Within DFT-r2SCAN, Mg3SbN (P6_3/mmc, no. 194) is found to have a unit-cell volume (30 atoms) of 502.5 Å³.
CuAu-type NaBi was studied in r²SCAN+rVV10, where its unit-cell volume (2 atoms) equals 55.46 Å³.
Cs3Ta18W12Sn2Sb4 (C2/m, no. 12) was studied in r²SCAN+rVV10, where its unit-cell volume equals 1661 Å³ and its number of atoms in the cell equals 78.
Within DFT-r2SCAN, W2RuB2 (Cmmm) is found to have a unit-cell volume (10 atoms) of 111.1 Å³.
Ag4BrClI2 (I4mm, no. 107) was studied in PBE+D3(BJ), where its unit-cell volume equals 428.3 Å³, its number of atoms in the cell equals 16 and its volume per atom equals 26.77 Å³.
lillianite Pb3Bi2S6 was studied in vdW-DF2, where its unit-cell volume (44 atoms) equals 1278 Å³ and its volume per atom equals 29.04 Å³.
Within DFT-r2SCAN, half-Heusler NbIrSn is found to have a unit-cell volume of 238.6 Å³ and a number of atoms in the cell of 12.
Within PET-OMat-S (machine-learned potential), MnP-type CrP is found to have a unit-cell volume of 97.44 Å³ and a number of formula units Z of 4.
Within r²SCAN+rVV10, MgHg3Se4 (P-43m, no. 215) is found to have a unit-cell volume of 225.8 Å³ and a number of formula units Z of 1.
Within HSEsol, CsMnBr3 (P6_3/mmc, no. 194) is found to have a unit-cell volume (10 atoms) of 320.9 Å³ and a volume per atom of 32.09 Å³.
Within DFT-r2SCAN, Y2TaIr3 (P6_3/mmc, no. 194) is found to have a unit-cell volume (12 atoms) of 224.6 Å³.
Within SevenNet-0 (machine-learned potential), LaLuO3 (P3m1, no. 156) is found to have a unit-cell volume (Z = 1) of 73.78 Å³.
Within DFT (LDA), TlCu4Se3 (P4/mmm) is found to have a unit-cell volume (Z = 1) of 145.1 Å³ and a volume per atom of 18.13 Å³.
Within r²SCAN+rVV10, Cs2Cd3Te4 (Ibam) is found to have a unit-cell volume (36 atoms) of 1370 Å³.
LaFeSi2 (C2/m, no. 12) was studied in MS0, where its unit-cell volume equals 143.1 Å³, its number of atoms in the cell equals 8 and its volume per atom equals 17.89 Å³.
Within DFT-PBE, PtNi2CoAl2 (P4mm, no. 99) is found to have a unit-cell volume of 74.60 Å³, a number of atoms in the cell of 6 and a volume per atom of 12.43 Å³.
LiSrSmS3 (C2/m, no. 12) was studied in DFT-r2SCAN, where its unit-cell volume equals 560.9 Å³, its number of formula units Z equals 4 and its volume per atom equals 23.37 Å³.
Within DFT-PBEsol, NaLa2TaS4O2 (P1, no. 1) is found to have a unit-cell volume (Z = 1) of 208.6 Å³.
α-quartz-type GaAsO4 (P3121) was studied in AM05, where its unit-cell volume (18 atoms) equals 257.0 Å³ and its volume per atom equals 14.28 Å³.
Within DFT-r2SCAN, AgMn2FeSe4 (I-42m, no. 121) is found to have a unit-cell volume of 390.6 Å³, a number of atoms in the cell of 16 and a volume per atom of 24.41 Å³.
CuIn2 (Fm-3m, no. 225) was studied in PET-MAD-S 1.6 (machine-learned potential), where its unit-cell volume (12 atoms) equals 250.6 Å³.
Within DFT-r2SCAN, Cr2AlB2 (Cmmm) is found to have a unit-cell volume (10 atoms) of 93.90 Å³ and a volume per atom of 9.390 Å³.
CsAuCl4 (C2/c, no. 15) was studied in r²SCAN+rVV10, where its unit-cell volume (24 atoms) equals 722.2 Å³.
Within DFT-PBEsol, silver subfluoride (Ag2F) (P-3m1) is found to have a unit-cell volume (Z = 1) of 42.98 Å³.